Simulation summary

We ran DFT-r2SCAN on Sc3MnCo4 in Im-3m and found that its unit-cell volume is 228.3 Å³ and its number of formula units Z is 2. When La5AsS4 in I4/mmm is calculated with r²SCAN+rVV10, the unit cell volume (Z = 2) is 521.8 Å³. When Ga3Zn2La in P6/mmm is calculated with BLYP, the cell volume (6 atoms) is 126.7 Å³. We ran N12 on Hf2InGa in Amm2 and found that its conventional cell volume (8 atoms) is 157.9 Å³.